Compound & Symmetry & Theory & Result \\
\hline
tetragonal Sr2Rh4Sb3As & P-4m2 & r2SCAN & strontium 4d density of states at the Fermi energy per eV per strontium atom 0.35; rhodium 4d density of states at the Fermi energy per eV per rhodium atom 0.58; antimony 5s density of states at the Fermi energy per eV per antimony atom 0.041; antimony 5p density of states at the Fermi energy per eV per antimony atom 0.39; arsenic 4s density of states at the Fermi energy per eV per arsenic atom 0.084; arsenic 4p density of states at the Fermi energy per eV per arsenic atom 0.26 \\
hexagonal Hf-Co compound Hf7Co3 & P63mc & r2SCAN & hafnium 5d density of states at the Fermi energy per eV per hafnium atom 0.85; cobalt 3d density of states at the Fermi energy per eV per cobalt atom 0.58 \\
rhombohedral Pd-Ga-Al compound Pd4GaAl3 & R-3m & r2SCAN & palladium 4d density of states at the Fermi energy per eV per palladium atom 0.20; gallium 4s density of states at the Fermi energy per eV per gallium atom 0.077; gallium 4p density of states at the Fermi energy per eV per gallium atom 0.29; aluminum 3p density of states at the Fermi energy per eV per aluminum atom 0.29 \\
rhombohedral yttrium zirconium arsenide YZrAs2 & R-3m & r2SCAN & yttrium 4d density of states at the Fermi energy per eV per yttrium atom 0.36; zirconium 4d density of states at the Fermi energy per eV per zirconium atom 1.06; arsenic 4s density of states at the Fermi energy per eV per arsenic atom 0.007; arsenic 4p density of states at the Fermi energy per eV per arsenic atom 0.12 \\
tetragonal La-Zn-Ga-Al compound LaZnGa2Al & I-4m2 & r2SCAN & lanthanum 5d density of states at the Fermi energy per eV per lanthanum atom 0.48; lanthanum 4f density of states at the Fermi energy per eV per lanthanum atom 0.14; zinc 3d density of states at the Fermi energy per eV per zinc atom 0.013; gallium 4s density of states at the Fermi energy per eV per gallium atom 0.042; gallium 4p density of states at the Fermi energy per eV per gallium atom 0.21; aluminum 3p density of states at the Fermi energy per eV per aluminum atom 0.13 \\
tetragonal Ni7GaAs2Te2 & I4/mmm & r2SCAN & nickel 3d density of states at the Fermi energy per eV per nickel atom 0.30; gallium 4s density of states at the Fermi energy per eV per gallium atom 0.030; gallium 4p density of states at the Fermi energy per eV per gallium atom 0.11; arsenic 4s density of states at the Fermi energy per eV per arsenic atom 0.013; arsenic 4p density of states at the Fermi energy per eV per arsenic atom 0.26; tellurium 5s density of states at the Fermi energy per eV per tellurium atom 0.033 \\
orthorhombic thulium ruthenium silicide TmRuSi & Pnma & r2SCAN & thulium 5d density of states at the Fermi energy per eV per thulium atom 0.70; ruthenium 4d density of states at the Fermi energy per eV per ruthenium atom 0.80; silicon 3p density of states at the Fermi energy per eV per silicon atom 0.48 \\
tetragonal Nb-Ni-Sn compound NbNi14Sn & P4/mmm & r2SCAN & niobium 4d density of states at the Fermi energy per eV per niobium atom 0.54; nickel 3d density of states at the Fermi energy per eV per nickel atom 0.87; tin 5s density of states at the Fermi energy per eV per tin atom 0.028; tin 5p density of states at the Fermi energy per eV per tin atom 0.29 \\
tetragonal Ba-Rh-Zn compound Ba2RhZn4 & I4/mmm & r2SCAN & barium 5d density of states at the Fermi energy per eV per barium atom 1.23; rhodium 4d density of states at the Fermi energy per eV per rhodium atom 0.22; zinc 3d density of states at the Fermi energy per eV per zinc atom 0.007 \\
cubic Sr-Tl compound SrTl & Pm-3m & r2SCAN & strontium 4d density of states at the Fermi energy per eV per strontium atom 0.35; thallium 6s density of states at the Fermi energy per eV per thallium atom 0.044; thallium 6p density of states at the Fermi energy per eV per thallium atom 0.60 \\
tetragonal lanthanum rhodium silicide LaRh2Si2 & I4/mmm & r2SCAN & lanthanum 5d density of states at the Fermi energy per eV per lanthanum atom 0.76; lanthanum 4f density of states at the Fermi energy per eV per lanthanum atom 0.077; rhodium 4d density of states at the Fermi energy per eV per rhodium atom 0.43; silicon 3p density of states at the Fermi energy per eV per silicon atom 0.28 \\
orthorhombic Ag2SbSe3 & Cmc21 & r²SCAN+rVV10 & silver 4d density of states at the Fermi energy per eV per silver atom 0.31; antimony 5s density of states at the Fermi energy per eV per antimony atom 0.23; antimony 5p density of states at the Fermi energy per eV per antimony atom 0.16; selenium 4p density of states at the Fermi energy per eV per selenium atom 0.87 \\